Task: estimate the r2SCAN meta-GGA result for monoclinic hafnium molybdate in C2/c (600 K).
Answer: median free path (heat carriers) 2.5 nm, median speed (heat carriers) 2.5 km/s and median lifetime (heat carriers) 1.1 ps

Task: estimate the r2SCAN meta-GGA result for Fe₄SrP₁₂ skutterudite.
Answer: states at the Fermi level per eV per atom of its element (Sr 4d) 0.082, states at the Fermi level per eV per atom of its element (Fe 3d) 1.24 and states at the Fermi level per eV per atom of its element (P 3p) 0.15

Task: estimate the r2SCAN with HSE06 band edges result for the oxygen self-interstitial in LiNbO3-type zinc metagermanate (in the growth regime where the defect forms most readily).
Answer: formation energy with Fermi level in mid gap 4.23 eV

Q: What does r2SCAN meta-GGA give for Ag₂BaF₆ in C2/c?
A: The net magnetic moment is 0.00 μB/atom.

Task: estimate the DFT (PBEsol) result for LaGaSi in I41md.
Answer: formation energy -0.77 eV/atom

Task: estimate the r2SCAN meta-GGA result for Al₂NbZr in Pnma.
Answer: elastic constant (C11) 176 GPa, elastic constant (C12) 88.9 GPa, elastic constant (C13) 84.7 GPa, elastic constant (C22) 176 GPa, elastic constant (C23) 107 GPa and elastic constant (C33) 186 GPa

Task: estimate the HSE06 hybrid DFT result for Sn₃Zn₄Hg₄PbO₁₆ in P2.
Answer: computed least direct gap 1.53 eV and computed band gap with spin-orbit coupling 1.47 eV

Task: estimate the r2SCAN meta-GGA result for Li7TaO6 in R3 (at 300 K).
Answer: lattice thermal conductivity 3.8 W/(m K), isotopically pure lattice thermal conductivity 3.8 W/(m K), lattice thermal conductivity in 100 nm grains 2.9 W/(m K), lattice thermal diffusivity 1.2 mm²/s, isochoric heat capacity 3.24 MJ/(m³ K) and heat capacity weighted anharmonic linewidth percent of frequency 4.4